First-principles data

Q: What does r2SCAN meta-GGA give for rhombohedral Sc4Rh2AgIn in R-3m?
A: The formation energy is -0.66 eV per atom.

Q: What does rev-vdW-DF2 give for tetragonal nitrogen in P42/mnm?
A: The formation energy is -0.05 eV per atom.

Q: What does GGA-PBEsol give for tetragonal Hf4CN2 in I-4m2?
A: The formation energy is -1.37 eV per atom.

Q: What does GGA-PBEsol give for monoclinic Cs3KAg2As2 in Pm?
A: The formation energy is -0.36 eV per atom.

Task: estimate the r2SCAN meta-GGA result for CaRh2P2 in P-3m1.
Answer: formation energy -1.05 eV per atom

Q: What does OFR2 give for orthorhombic WTiTe4 in Cmm2 (remark: doubtful: it includes the strain energy of another functional's geometry)?
A: The formation energy is -0.33 eV per atom.

Task: estimate the r2SCAN meta-GGA result for orthorhombic NaSrNbVO6 in Fdd2.
Answer: formation energy -2.87 eV per atom

Q: What does r2SCAN+U give for monoclinic K2MnVCl6 in P21/c?
A: The formation energy is -1.88 eV per atom.

Task: estimate the GGA-PBEsol result for Zr6RuIn2 in P-62m.
Answer: formation energy -0.33 eV per atom

Task: estimate the optB86b-vdW result for tetragonal Hf4AgPd3Cu4 in I4mm (remark: doubtful: it includes the strain energy of another functional's geometry).
Answer: formation energy -0.43 eV per atom

Q: What does r2SCAN meta-GGA give for rhombohedral Li2Cu3SbO8 in R-3?
A: The formation energy is -1.22 eV per atom.

Q: What does r2SCAN meta-GGA give for monoclinic FePt8Zn2 in C2/m?
A: The formation energy is -0.32 eV per atom.

Task: estimate the r2SCAN+rVV10 result for monoclinic CrZn3P4 in P21/c.
Answer: formation energy -0.28 eV per atom

Task: estimate the r2SCAN meta-GGA result for orthorhombic SrFe2OS2 in Pmmn.
Answer: formation energy -1.49 eV per atom

Task: estimate the r2SCAN+rVV10 result for monoclinic Cs2Ag2SrI6 in C2/m.
Answer: formation energy -1.23 eV per atom

Task: estimate the r2SCAN+rVV10 result for triclinic C5H9CuNO5 in P-1.
Answer: formation energy -0.57 eV per atom